Computed values

NbWRhIr (space group I$\bar{4}$m2) | DFT-r2SCAN | free-carrier plasma energy without interband screening: 7.42 eV | minimum unscreened plasma energy over polarizations: 6.59 eV | lowest-energy plasmon: 9.77 eV | solar absorptance at zero transmittance: 36 % | luminous transmittance T$_{lum}$ for a 10 nm thin film: 11 % | width of the hyperbolic region: 0.00 eV
Ti$_{4}$CrGa$_{3}$ (space group I4/mmm) | DFT-r2SCAN | free-carrier plasma energy without interband screening: 2.53 eV | minimum unscreened plasma energy over polarizations: 2.31 eV | lowest-energy plasmon: 17.38 eV | solar absorptance at zero transmittance: 44 % | luminous transmittance T$_{lum}$ for a 10 nm thin film: 16 % | width of the hyperbolic region: 0.00 eV
LaY$_{2}$ZrO (space group P4/mmm) | DFT-r2SCAN | free-carrier plasma energy without interband screening: 3.53 eV | minimum unscreened plasma energy over polarizations: 3.42 eV | lowest-energy plasmon: 8.29 eV | localised surface plasmon Q factor (−ε$_{1}$/ε$_{2}$) for 633 nm light: 0.40 | solar absorptance at zero transmittance: 37 % | luminous transmittance T$_{lum}$ for a 10 nm thin film: 26 %
DyCuAs$_{2}$ (space group P4/nmm) | DFT-r2SCAN | free-carrier plasma energy without interband screening: 5.35 eV | minimum unscreened plasma energy over polarizations: 1.26 eV | lowest-energy plasmon: 17.23 eV | solar absorptance at zero transmittance: 46 % | luminous transmittance T$_{lum}$ for a 10 nm thin film: 38 % | width of the hyperbolic region: 0.96 eV
FeRhPt$_{2}$ (space group P4/mmm) | DFT-r2SCAN | free-carrier plasma energy without interband screening: 5.97 eV | minimum unscreened plasma energy over polarizations: 5.75 eV | localised surface plasmon Q factor (−ε$_{1}$/ε$_{2}$) for 633 nm light: 0.27 | solar absorptance at zero transmittance: 30 % | luminous transmittance T$_{lum}$ for a 10 nm thin film: 11 % | width of the hyperbolic region: 0.00 eV
Sr$_{2}$CaMg$_{3}$ (space group P4/mmm) | DFT-r2SCAN | free-carrier plasma energy without interband screening: 4.82 eV | minimum unscreened plasma energy over polarizations: 4.70 eV | lowest-energy plasmon: 9.28 eV | localised surface plasmon Q factor (−ε$_{1}$/ε$_{2}$) for 633 nm light: 0.42 | solar absorptance at zero transmittance: 33 % | luminous transmittance T$_{lum}$ for a 10 nm thin film: 38 %
Y$_{5}$Rh$_{4}$Zn (space group P4/mmm) | DFT-r2SCAN | free-carrier plasma energy without interband screening: 3.96 eV | minimum unscreened plasma energy over polarizations: 3.18 eV | lowest-energy plasmon: 11.53 eV | localised surface plasmon Q factor (−ε$_{1}$/ε$_{2}$) for 633 nm light: 0.53 | solar absorptance at zero transmittance: 40 % | luminous transmittance T$_{lum}$ for a 10 nm thin film: 45 %
Sr$_{2}$Rh$_{4}$InSn$_{3}$ (space group P$\bar{4}$m2) | DFT-r2SCAN | free-carrier plasma energy without interband screening: 3.78 eV | minimum unscreened plasma energy over polarizations: 3.13 eV | lowest-energy plasmon: 12.27 eV | localised surface plasmon Q factor (−ε$_{1}$/ε$_{2}$) for 633 nm light: 0.47 | solar absorptance at zero transmittance: 38 % | luminous transmittance T$_{lum}$ for a 10 nm thin film: 34 %
Nb$_{3}$VMn$_{4}$ (space group P4/mmm) | DFT-r2SCAN | free-carrier plasma energy without interband screening: 4.06 eV | minimum unscreened plasma energy over polarizations: 3.12 eV | lowest-energy plasmon: 11.74 eV | solar absorptance at zero transmittance: 40 % | luminous transmittance T$_{lum}$ for a 10 nm thin film: 14 % | width of the hyperbolic region: 0.00 eV
HfNbAl (space group Imma) | DFT-r2SCAN | free-carrier plasma energy without interband screening: 3.90 eV | minimum unscreened plasma energy over polarizations: 3.68 eV | lowest-energy plasmon: 18.16 eV | localised surface plasmon Q factor (−ε$_{1}$/ε$_{2}$) for 633 nm light: 0.08 | solar absorptance at zero transmittance: 39 % | luminous transmittance T$_{lum}$ for a 10 nm thin film: 20 %
LaRuZn2 (space group C2/c) | DFT-r2SCAN | free-carrier plasma energy without interband screening: 3.44 eV | minimum unscreened plasma energy over polarizations: 2.64 eV | lowest-energy plasmon: 14.20 eV | localised surface plasmon Q factor (−ε$_{1}$/ε$_{2}$) for 633 nm light: 0.01 | solar absorptance at zero transmittance: 43 % | luminous transmittance T$_{lum}$ for a 10 nm thin film: 20 %
Ba2YSnO6 (space group Fm-3m) | DFT-r2SCAN | free-carrier plasma energy without interband screening: 1.66 eV | lowest-energy plasmon: 1.09 eV | photon-energy span of the clear window above the plasmon: 5.11 eV | solar absorptance at zero transmittance: 83 % | luminous transmittance T$_{lum}$ for a 10 nm thin film: 98 % | average imaginary part of the interband relative permittivity (800–2500 nm): 0.58